Computed values

r²SCAN+rVV10 gives Fe2Au5As3 in Fmmm a unit cell volume (Z = 4) of 710.0 Å³.

r²SCAN+rVV10 gives B2Eu3Pt13 in P6/mmm a cell volume V of 304.7 Å³, a number of formula units Z of 1 and a volume per atom of 16.93 Å³.

HSE06 hybrid DFT predicts that Cd2Zn2S3Se in R3m has a unit cell volume (hexagonal axes, 24 atoms) of 563.7 Å³.

SCAN gives Zr4MoN4 in I4/m a cell volume (18 atoms) of 228.5 Å³.